orthorhombic CsAgCl₂, valence-band holes by r²SCAN + SOC => Seebeck coefficient at 300 K (doping 1e+18 per cm³) 680 μV/K, Seebeck coefficient at 300 K (doping 1e+19 per cm³) 481 μV/K, Seebeck coefficient at 300 K (doping 1e+20 per cm³) 283 μV/K, Seebeck coefficient at 300 K (doping 1e+21 per cm³) 93 μV/K
ordered ScSb₀.₅As₀.₂₅P₀.₂₅ (P2/m) by r2SCAN meta-GGA (remark: metallic, and in good metals electrons carry most of the heat) => bulk over shear modulus 1.67, longitudinal sound speed 5.50 km/s, transverse sound speed 3.17 km/s, mean sound speed 3.52 km/s, Debye temperature 372 K, minimum lattice thermal conductivity 0.83 W/(m K)